compound  space group  functional  formation enthalpy [eV atom⁻¹]
V4Pd  Fmmm  DFT-PBEsol  -0.1